Simulation summary

compound & space group & theory & result \\
\hline
Ag₂W₂O₇ & P1̄ & r²SCAN shifted to the HSE06 gap & refractive index at 589 nm in a direction 37° from the a axis 2.25; refractive index at 589 nm in a direction 31° from the b axis 2.32; refractive index (589 nm, 5° from c) 2.41 \\
Rb₅GeP₃ & Pnma & r²SCAN+rVV10 shifted to the HSE06 gap & a-axis refractive index at 589 nm 3.12; refractive index at 589 nm for light polarized along b 2.25; refractive index nc at 589 nm 3.17 \\
AgPuCl₆ & R3̄ & r²SCAN+rVV10 shifted to the HSE06 gap & ordinary-ray index of refraction at a wavelength of 589 nm 2.08; refractive index nc at 589 nm 2.31 \\
RbTb₂CuS₄ & Cmcm & r²SCAN shifted to the HSE06 gap & a-axis refractive index at 589 nm 2.53; refractive index at 589 nm for light polarized along b 2.45; refractive index nc at 589 nm 2.60 \\
Sr₄BiSbO & Cmcm & r²SCAN+rVV10 shifted to the HSE06 gap & a-axis refractive index at 589 nm 3.39; refractive index at 589 nm for light polarized along b 3.21; refractive index nc at 589 nm 3.39 \\
WBr₂Cl₂ & C2/m & r²SCAN+U+rVV10 shifted to the HSE06 gap & refractive index (589 nm, 60° from c) 2.22; refractive index at 589 nm in a direction 22° from the a axis 2.63; refractive index at 589 nm nearly normal to the ac plane 2.80 \\
CoSeCl & P2₁/m & r²SCAN+rVV10 shifted to the HSE06 gap & n(589 nm) nearly ⊥ ab 2.72; refractive index at 589 nm for light polarized along b 3.27; refractive index at 589 nm in a direction 6° from the a axis 3.27 \\
alpha-Na₂NpO₄ & - & r²SCAN shifted to the HSE06 gap & a-axis refractive index at 589 nm 1.81; refractive index at 589 nm for light polarized along b 1.96; refractive index nc at 589 nm 2.09 \\